DFT results

| compound | symmetry | system | method | remark | result |
|---|---|---|---|---|---|
| B4 Ho1 Mo1 | Pbam | V_B center, site 4h at 0.21 0.81 0.5 | r2SCAN with HSE06 band edges | further charges may be stable | zero-phonon line (ZPL) for hole capture at q = 0 0.27 eV; reorganisation energy λ for hole capture by a centre of charge 0 0.10 eV; ⟨ħω⟩ (h⁺ capture, initial q = 0) 46 meV; Huang–Rhys factor (lower bound) for hole capture in the 0 charge state 2.2; classical hole capture barrier (q = 0) 0.08 eV |
| Li5Pt2H9 | I4/mcm | - | r2SCAN | - | shear modulus μ 18.0 GPa; E 47.0 GPa; Poisson's ratio 0.30; crystallographic density D_x 4.93 g/cm^3; K 39.9 GPa; A^U 9.2 |